Calculated properties

r2SCAN+rVV10 run on SnAs4Se7 (P-3m1) finished: conventional cell volume (Z = 1) = 282.8 Å³, volume per atom = 23.57 Å³
DFT-r2SCAN run on MnCa4BN6 (I-42m) finished: cell volume V = 389.8 Å³, number of formula units Z = 2, volume per atom = 16.24 Å³
DFT-r2SCAN run on ZrGe (Pnma) finished: cell volume V = 150.4 Å³, number of formula units Z = 4
DFT (LDA) run on rock-salt LaS finished: unit-cell volume (Z = 4) = 192.2 Å³
DFT-r2SCAN run on Cd2Ba2P2O (I4/mmm) finished: cell volume V (Z = 2) = 345.1 Å³
MEAM (force field) run on Ni2Co5Mn3 (P4/mmm) (remark: not the ground state) finished: volume of the unit cell = 113.7 Å³, number of atoms in the cell = 10, volume per atom = 11.37 Å³
SCAN run on YTe (P-6m2) finished: unit cell volume = 58.97 Å³, number of atoms in the cell = 2, volume per atom = 29.48 Å³
DFT-r2SCAN run on SrPtGa (Pnma) finished: unit cell volume = 262.6 Å³, number of formula units Z = 4, volume per atom = 21.88 Å³
DFT-PBE run on Nb (Im-3m) finished: unit cell volume (2 atoms) = 36.14 Å³, volume per atom = 18.07 Å³
DFT-HSE06 run on Ag2MgSrSi2 (P-3m1) finished: volume of the unit cell (Z = 1) = 125.1 Å³
DFT (LDA) run on TaSiC2 (P3m1) finished: unit cell volume = 95.63 Å³, number of atoms in the cell = 8, volume per atom = 11.95 Å³
r2SCAN+D3(BJ)-ATM run on KHI2 (C2/c) finished: unit cell volume = 608.7 Å³, number of formula units Z = 4
DFT-HSE06 run on AlGaCu2Te4 (Fmm2) finished: cell volume V (32 atoms) = 881.6 Å³
r2SCAN+rVV10 run on MnHoPS (P2_1/m) finished: volume of the unit cell = 351.8 Å³, number of atoms in the cell = 16, volume per atom = 21.99 Å³
r2SCAN+rVV10 run on Ba2Cd2O2SeS (P3m1) finished: cell volume (Z = 1) = 193.8 Å³, volume per atom = 24.23 Å³
optB88-vdW run on ZrPbO3 (Amm2) finished: cell volume V (10 atoms) = 147.7 Å³
DFT-r2SCAN run on Mg2GeTeBr4 (P-3m1) finished: unit-cell volume = 461.6 Å³, number of atoms in the cell = 16, volume per atom = 28.85 Å³
r2SCAN+rVV10 run on cubic Hf3N4 (I-43d) finished: volume of the conventional unit cell (28 atoms) = 298.8 Å³
DFT (LDA) run on Pt2TiTa (P4/mmm) finished: conventional cell volume = 62.81 Å³, number of formula units Z = 1, volume per atom = 15.70 Å³
DFT-PBEsol run on W6GeSi2 (P-62m) finished: volume of the unit cell (Z = 1) = 132.4 Å³
DFT-r2SCAN run on VHf2CN2 (P3m1) finished: unit cell volume (Z = 1) = 65.56 Å³
DFT-r2SCAN run on RbGeCl3 (R3c) finished: unit cell volume (hexagonal axes, Z = 6) = 938.4 Å³, volume per atom = 31.28 Å³
DFT-r2SCAN run on SiPdGe (P-62m) finished: volume of the unit cell = 158.8 Å³, number of atoms in the cell = 9
DFT-r2SCAN run on SnCaBa (Pnma) finished: volume of the conventional unit cell = 457.8 Å³, number of atoms in the cell = 12
r2SCAN+rVV10 run on TiSi2O6 (C2/c) finished: cell volume = 414.4 Å³, number of formula units Z = 4
r2SCAN+D4 run on BiSrO2Cl (P2_1/m) finished: unit cell volume (10 atoms) = 216.6 Å³, volume per atom = 21.66 Å³
DFT-PBE run on β-HGaO2 finished: unit cell volume = 65.92 Å³, number of formula units Z = 2
DFT-r2SCAN run on ZrBaN2 (I-42d) finished: unit cell volume = 310.9 Å³, number of formula units Z = 4
r2SCAN+U run on Mn2SrBa4O9 (P321) finished: unit cell volume = 747.8 Å³, number of formula units Z = 3
r2SCAN+rVV10 run on Mg2Hg2CdSe5 (I-4m2) finished: volume of the conventional unit cell = 552.8 Å³, number of atoms in the cell = 20
DFT-PBEsol run on L10 PdPt finished: volume of the conventional unit cell (Z = 1) = 29.52 Å³, volume per atom = 14.76 Å³
rev-vdW-DF2 run on ReWS4 (P-6m2) finished: unit cell volume (6 atoms) = 107.0 Å³